formula  space group  functional  result
In₂SrSe₄  I422  r²SCAN+D3(BJ)  volume of the conventional unit cell (14 atoms) 404.2 Å³; volume per atom 28.87 Å³
In₂Ag₂Se₃Te  C2  PET-OMAD-S+D3(BJ) (machine-learned potential)  volume of the conventional unit cell 442.1 Å³; number of atoms in the cell 16; volume per atom 27.63 Å³
SrHf3O6  P4/mmm  MACE-MPA-0 (machine-learned potential)  volume of the conventional unit cell 139.4 Å³; number of atoms in the cell 10; volume per atom 13.94 Å³
TiSiC₂  P3m1  GGA-PBEsol  volume of the conventional unit cell 139.0 Å³; number of formula units Z 3